Computed values

MnFeSi2 (P21) by r2SCAN+DMFT at 600 K with a fixed double counting (remark: with mostly assumed scattering) → electrons' thermal conductivity at 600 K by DMFT 5.97 W/(m K)